Li4SO3H4 (space group Pm) was studied in AM05, where its volume equals 10 Å³/atom.